Computed values

Ni4Cr [I4/m] by OFR2 → unit cell volume 103.9 Å³, number of formula units Z 2